Computed values

According to DFT-LDA, Mn3Fe2O5 (space group #166) (remark: another spin order may be lower) has a net magnetic moment of 21.48 μB/formula unit.
According to r²SCAN, Ru2CoCu5 (space group #156) (remark: another spin order may be lower) has a total magnetic moment of 3.04 μB per formula unit.
According to r²SCAN, Hf3IrN (space group #63) has a magnetic moment of 0.00 μB/formula unit.
According to PBEsol+SOC, MoRuCoAl (space group #47) (remark: another spin order may be lower) has a total spin moment of 1.60 μB/formula unit.
According to r2SCAN+rVV10, Rb5KS3 (space group #62) has a magnetic moment of 0.00 μB/formula unit.
According to PBEsol+U+SOC, Li3UO4 (space group #47) (remark: another spin order may be lower) has a net moment per formula unit of 0.61 μB.
At the r2SCAN+rVV10 level, Ag2PbSnI6 (space group #146) shows a total magnetic moment of 0.00 μB per formula unit.
According to r²SCAN, LiLaSb2 (space group P4/nmm) has a total spin moment per formula unit of 0.00 μB.
At the r2SCAN+rVV10 level, In2BiSb (space group #122) shows a total spin moment of 0.00 μB/formula unit.
According to GGA-PBE, Y2Mg6S9 (space group #162) has a magnetic moment of 0.00 μB per formula unit.
According to r²SCAN, Ag3GaSiO5 (space group #164) has a net moment per formula unit of 0.00 μB.
At the r²SCAN level, HgInAlTe4 (space group I-4) shows a total spin moment of 0.00 μB per formula unit.